{"compound": "calcium fluoroberyllate (CaBeF4)", "space_group": "I41/amd", "method": "r2SCAN", "volume of the unit cell [Å³]": 287.5, "number of atoms in the cell": 24}
{"compound": "Cu6TaNbSe8", "space_group": "F-43m", "method": "r2SCAN", "volume of the unit cell [Å³]": 1455, "number of formula units Z": 4, "volume per atom [Å³]": 22.73}
{"compound": "NaCoF3", "space_group": "Cmcm", "method": "PBEsol", "volume of the unit cell [Å³]": 225.4, "number of atoms in the cell": 20}
{"compound": "La14Ti12O45", "space_group": "P1", "method": "r2SCANh", "volume of the unit cell (Z = 1) [Å³]": 871.9}
{"compound": "α-aluminum fluoride", "method": "PBE", "volume of the unit cell (hexagonal axes, Z = 6) [Å³]": 280.1, "volume per atom [Å³]": 11.67}
{"compound": "fluorite-type strontium chloride", "method": "PBEsol", "volume of the unit cell [Å³]": 330.5, "number of atoms in the cell": 12}
{"compound": "titanium monosilicide (TiSi)", "space_group": "Cmmm", "method": "PBEsol", "volume of the unit cell [Å³]": 56.43, "number of formula units Z": 2}
{"compound": "SrPtO3", "space_group": "Cmcm", "method": "r2SCAN", "volume of the unit cell (20 atoms) [Å³]": 249.2}
{"compound": "zinc-blende cadmium selenide", "method": "r2SCAN", "volume of the unit cell [Å³]": 231.3, "number of formula units Z": 4}
{"compound": "Nb3Sb", "space_group": "Pm-3n", "method": "r2SCAN", "volume of the unit cell [Å³]": 147.3, "number of formula units Z": 2}
{"compound": "YScO2H2", "space_group": "P-4m2", "method": "MACE-MPA-0 (machine-learned potential)", "volume of the unit cell (Z = 2) [Å³]": 131.2, "volume per atom [Å³]": 10.93}
{"compound": "Pb2ZrHfO6", "space_group": "Amm2", "method": "PBE", "volume of the unit cell [Å³]": 295.6, "number of atoms in the cell": 20}
{"compound": "CaZnO2", "space_group": "Cmcm", "method": "rigid-ion Morse (force field)", "volume of the unit cell (Z = 4) [Å³]": 198.0}
{"compound": "Ti3CN2", "space_group": "Immm", "method": "PET-OMat-S (machine-learned potential)", "volume of the unit cell (Z = 2) [Å³]": 117.7}
{"compound": "zircon-type ytterbium phosphate", "method": "RPBE", "volume of the unit cell [Å³]": 302.4, "number of formula units Z": 4}
{"compound": "RbCr2HfO8", "space_group": "C2/m", "method": "r2SCAN+U", "volume of the unit cell (24 atoms) [Å³]": 420.7}
{"compound": "Ba2La(CO3)3F", "space_group": "P21/m", "method": "r2SCAN", "volume of the unit cell (32 atoms) [Å³]": 436.8}
{"compound": "InGaAlP3", "space_group": "P3m1", "method": "PBE", "volume of the unit cell [Å³]": 276.5, "number of atoms in the cell": 12}
{"compound": "skutterudite rhodium triarsenide", "method": "optB88-vdW", "volume of the unit cell (Z = 8) [Å³]": 631.7}
{"compound": "PZT 50/50 (Pb2ZrTiO6)", "space_group": "R3m", "method": "MACE-MPA-0+D3(BJ) (machine-learned potential)", "volume of the unit cell (hexagonal axes, 30 atoms) [Å³]": 411.5}
{"compound": "VHfCN", "space_group": "R3m", "method": "WC", "volume of the unit cell (hexagonal axes) [Å³]": 124.2, "number of atoms in the cell": 12}
{"compound": "ordered Ta0.5Nb0.5P", "space_group": "C2/m", "method": "LDA", "volume of the unit cell [Å³]": 253.1, "number of atoms in the cell": 16}
{"compound": "B2 ScRu", "space_group": "Pm-3m", "method": "r2SCAN", "volume of the unit cell [Å³]": 32.75, "number of formula units Z": 1}
{"compound": "LiTlSe2", "space_group": "I-42d", "method": "PBEsol", "volume of the unit cell (Z = 4) [Å³]": 427.2, "volume per atom [Å³]": 26.70}